r2SCAN predicts that the (10-14) surface of HfNbC2 in R-3m (remark: on (10−14), with the saddle 0.40 eV below the gas) has a ΔE‡_diss from H<sub>2</sub>O(g) (r²SCAN) of 0.00 eV.